When Cd3Zn2Se3STe (space group Cm) is calculated with rev-vdW-DF2, the volume of the conventional unit cell is 548.3 Å³ and the number of formula units Z is 2.